crystal & symmetry & theory & result \\
\hline
Ga1 S2 Sn1 & I4/mcm & DFT-r2SCAN & centroid of the occupied Sn 5p PDOS (E$_{F}$ = 0) -4.34 eV; occupation n_3p per S atom 4.5; centroid of the occupied S 3p PDOS (E$_{F}$ = 0) -5.14 eV \\
Bi2 Mg2 Yb1 & P-3m1 & r²SCAN+rVV10 & centroid of the occupied Bi 6p PDOS (E$_{F}$ = 0) -3.18 eV \\
AcPdScTe3 & P21/m & r²SCAN+rVV10 & centroid of the occupied Ac 5f PDOS (E$_{F}$ = 0) -3.65 eV; occupation n_5s per Te atom 1.7; centroid of the occupied Te 5s PDOS (E$_{F}$ = 0) -11.60 eV; occupation n_5p per Te atom 4.5; centroid of the occupied Te 5p PDOS (E$_{F}$ = 0) -3.30 eV \\
NpAgSb2 & P4/nmm & DFT-r2SCAN & centroid of the occupied Sb 5s PDOS (E$_{F}$ = 0) -9.33 eV; occupation n_5p per Sb atom 3.5; centroid of the occupied Sb 5p PDOS (E$_{F}$ = 0) -2.73 eV \\
Mn1 Rb2 S6 U2 & C2/m & r²SCAN+rVV10 & centroid of the occupied U 5f PDOS (E$_{F}$ = 0) -1.21 eV; occupation n_3p per S atom 4.7; centroid of the occupied S 3p PDOS (E$_{F}$ = 0) -3.31 eV \\
Ga1 S8 W4 & F-43m & DFT-r2SCAN & centroid of the occupied S 3p PDOS (E$_{F}$ = 0) -4.34 eV \\
As2 Cu1 Y1 & I4/mmm & DFT-r2SCAN & centroid of the occupied As 4p PDOS (E$_{F}$ = 0) -3.29 eV \\
As1 C1 Nb1 Ti1 & P6$_{3}$mc & DFT-r2SCAN & centroid of the occupied As 4s PDOS (E$_{F}$ = 0) -11.46 eV; occupation n_4p per As atom 3.6; centroid of the occupied As 4p PDOS (E$_{F}$ = 0) -3.56 eV \\
Sb1 Se2 Sn6 Te3 & C2/m & r²SCAN+rVV10 & centroid of the occupied Sb 5p PDOS (E$_{F}$ = 0) -2.93 eV; occupation n_5s per Te atom 1.8; centroid of the occupied Te 5s PDOS (E$_{F}$ = 0) -11.48 eV; occupation n_5p per Te atom 4.3; centroid of the occupied Te 5p PDOS (E$_{F}$ = 0) -3.02 eV; occupation n_4p per Se atom 4.5 \\